Calculated properties

When the TiAl(101)–SnO$_2$(110) interface is calculated with r2SCAN+rVV10, the interface spacing is 1.06 Å.
We ran r2SCAN+rVV10 on the Ir(111)–corundum-type Al$_2$O$_3$(01−12) interface and found that its interface spacing is 2.13 Å.
We ran r2SCAN+rVV10 on the Ag(111)–baddeleyite-type HfO$_2$(001) interface and found that its interface spacing is 2.07 Å.
We ran r2SCAN+rVV10 on TaN(100)/1L BiOI and found that its interface distance d is 3.06 Å, its contact work function is 3.18 eV and its ΔE$_{vac}$ on adding the sheet is 0.799 eV.
We ran r2SCAN+rVV10 on Co(0001) on Zr-ended SrZrO3(010) (orthorhombic perovskite structure) and found that its interface spacing is 1.58 Å.
When the Cu(111)–rutile-type GeO$_2$(100) interface is calculated with r2SCAN+rVV10, the interface spacing is 2.19 Å.
We ran r2SCAN+rVV10 on the Au(001)–BaWO$_4$(001) interface and found that its interface spacing is 2.45 Å.
When the Au(111)–Ta$_2$O$_5$(111) interface is calculated with r2SCAN+rVV10, the interface spacing is 2.21 Å.
We ran r2SCAN+rVV10 on the Rh(001)–corundum-type Al$_2$O$_3$(01−12) interface and found that its interface spacing is 1.99 Å.
When the Cr(110)–LaPO$_4$(001) interface is calculated with r2SCAN+rVV10, the interface spacing is 1.58 Å.
When the Mo(110)–LaOCl(001) interface is calculated with r2SCAN+rVV10, the interface spacing is 2.15 Å.
When the Pt(111)–SrHfO$_3$(001) interface is calculated with r2SCAN+rVV10, the interface spacing is 1.99 Å.
We ran r2SCAN+rVV10 on TaN(100)/1L WSe$_2$ and found that its interface distance d is 2.883 Å, its contact work function is 3.120 eV and its ΔE$_{vac}$ on adding the sheet is 0.814 eV.
When the Bi(0001)–LaOCl(001) interface is calculated with r2SCAN+rVV10, the interface spacing is 2.98 Å.
We ran r2SCAN+rVV10 on Cu(111) on TiSi2(001) (C54 structure) and found that its interface spacing is 2.09 Å.
We ran r2SCAN+rVV10 on IrTe$_2$/1L MoTe$_2$ and found that its interface distance d is 3.50 Å and its contact work function is 5.13 eV.